Simulation summary

GdCuZn2 [Cmcm, orthorhombic] was studied in DFT (r2SCAN), where its net magnetic moment equals 7.57 μB per formula unit. Within TASK, Sr3HfMn2O9 [P-3m1] is found to have a net magnetic moment of 0.00 μB per formula unit. Within DFT (r2SCAN), HfTaTiO6 [Imm2] (remark: another spin order may be lower) is found to have a net magnetic moment of 1.00 μB per formula unit. Zn4TeSe2S [I-42m, tetragonal] was studied in hybrid DFT (HSE06), where its net magnetic moment equals 0.00 μB per formula unit. Within DFT (r2SCAN), La3Pd [Cmcm, orthorhombic] is found to have a net magnetic moment of 0.10 μB per formula unit. Sb3Te4 [R-3m, rhombohedral] was studied in r2SCAN+rVV10, where its net magnetic moment equals 0.00 μB per formula unit. Within r2SCAN+D4, Hg4As2ICl [Pmma] is found to have a net magnetic moment of 0.00 μB per formula unit. PbAl2O4 [Ama2, orthorhombic] was studied in r2SCAN+rVV10, where its net magnetic moment equals 0.00 μB per formula unit. KIrF6 [R-3m, rhombohedral] was studied in DFT (PBEsol) (remark: another spin order may be lower), where its net magnetic moment equals 2.0 μB per formula unit. Within DFT (r2SCAN), SrGaSn2 [P4/nmm, tetragonal] is found to have a net magnetic moment of 0.00 μB per formula unit. KCu2Cl3 [Cmcm, orthorhombic] was studied in DFT (r2SCAN), where its net magnetic moment equals 0.00 μB per formula unit. IrPtZn2 [P4/mmm, tetragonal] was studied in DFT (r2SCAN), where its net magnetic moment equals 0.00 μB per formula unit. Within r2SCAN+rVV10, Rb2BaAu3Sb3 [P63/mcm, hexagonal] is found to have a net magnetic moment of 0.00 μB per formula unit. Within r2SCANh, cubic double perovskite Ba2YNbO6 is found to have a net magnetic moment of 0.00 μB per formula unit. trirutile Ta2VO6 was studied in r2SCAN+U, where its net magnetic moment equals 0.00 μB per formula unit. Rb2LiPuI5 [Cmc21, orthorhombic] was studied in r2SCAN+U, where its net magnetic moment equals 6.00 μB per formula unit.